Computed values

Within r2SCAN + spin-orbit coupling, electrons in orthorhombic CsPbBr3 (Pnma, no. 62) is found to have a Seebeck coefficient (1e+18 cm⁻³ doping, 900 K) of -670 uV/K, a Seebeck coefficient (1e+19 cm⁻³ doping, 900 K) of -471 uV/K, a Seebeck coefficient (1e+20 cm⁻³ doping, 900 K) of -274 uV/K and a Seebeck coefficient (1e+21 cm⁻³ doping, 900 K) of -94 uV/K. Within CHGNet 0.3.0 (machine-learned potential), rhombohedral Sc2NiGaO6 (R3, no. 146) is found to have a bulk elastic modulus of 96 GPa. monoclinic MgZn2Se2Te (Cm, no. 8) was studied in PBEsol (remark: without LO-TO splitting), where its top zone-centre optical mode equals 288 cm-1. A random alloy of GaSb0.244As0.756 (F-43m, no. 216) was studied in r2SCAN+rVV10, where its average Ga–Sb nearest-neighbor distance equals 2.60 Å and its average Ga–As nearest-neighbor distance equals 2.46 Å. Within PBEsol, monoclinic In2AlGaS4 (Cm, no. 8) is found to have an average high-frequency dielectric constant of 9.539 and a direction-averaged n(0) of 3.088. Within r2SCANh, orthorhombic Fe7C3 (Pnma, no. 62) is found to have a total magnetic moment per atom of 1.69 μB per atom. orthorhombic BaSr2S3 (Immm, no. 71) was studied in PBEsol (remark: without LO-TO splitting), where its top zone-centre optical mode equals 298 cm-1. Within r2SCAN, tetragonal Cs2CdMgI2Br4 (I4/mmm, no. 139) is found to have an E_form of -1.65 eV atom⁻¹. The (10-11) surface of VCo2Ni (R-3m) (ending in half a plane of Ni over 2 Co) was studied in r2SCAN, where its surface formation energy equals 2.76 J m-2. monoclinic CdTlGaSe2Te2 (C2, no. 5) was studied in MACE-MPA-0 (machine-learned potential) (remark: without LO-TO splitting), where its top zone-centre optical mode equals 210 cm-1. Within r2SCAN, ZrCu2Ge2 (I4/mmm) is found to have a shear modulus of 40.1 GPa, a tensile modulus of 109 GPa, a Poisson's ratio of 0.36, a density ρ of 7.84 g/cm^3, a bulk modulus of 134 GPa and an elastic anisotropy index Aᵁ of 0.53. rhombohedral CoPtF6 (R-3, no. 148) (+1.6% biaxial strain parallel to (10-10)) was studied in PBEsol (remark: without LO-TO splitting), where its top zone-centre optical mode equals 542 cm-1.